Calculated properties

Task: estimate the DFT-r2SCAN result for Al2Ti2SiO9 (space group C2/c).
Answer: volume of the conventional unit cell 516.9 Å³ and number of formula units Z 4

Q: What does DFT-HSE06 give for Ca2LaCu (space group P4mm)?
A: The unit cell volume is 133.8 Å³, the number of atoms in the cell is 4 and the volume per atom is 33.46 Å³.

Task: estimate the DFT-r2SCAN result for YbZnGaH (space group P4/nmm).
Answer: unit cell volume (Z = 2) 120.8 Å³ and volume per atom 15.10 Å³

Q: What does r²SCAN+U give for FeF3 (space group C2)?
A: The unit cell volume is 499.6 Å³ and the number of atoms in the cell is 40.

Task: estimate the DFT-PBE result for Y2Co3P4 (space group Ibam).
Answer: volume of the conventional unit cell (Z = 4) 544.7 Å³

Task: estimate the PET-OMat-S (machine-learned potential) result for Nb3CoBi (space group P2_1/m).
Answer: unit cell volume (10 atoms) 189.3 Å³

Task: estimate the DFT-r2SCAN result for Li2SrSiS4 (space group I-42m).
Answer: unit cell volume 327.8 Å³, number of atoms in the cell 16 and volume per atom 20.49 Å³

Task: estimate the DFT-r2SCAN result for AlInSbBi (space group Pmm2).
Answer: cell volume V (Z = 1) 134.7 Å³

Task: estimate the rev-vdW-DF2 result for CdI2-type TiBr2.
Answer: unit-cell volume 73.14 Å³ and number of atoms in the cell 3

Q: What does optB88-vdW give for HgHBr (space group P1)?
A: The cell volume (6 atoms) is 147.9 Å³.

Q: What does DFT-r2SCAN give for BaPtGa4 (space group Pmma)?
A: The cell volume (12 atoms) is 260.3 Å³.

Q: What does PET-OMat-S (machine-learned potential) give for IrNiSb (space group P4/nmm)?
A: The volume of the conventional unit cell is 94.79 Å³ and the number of formula units Z is 2.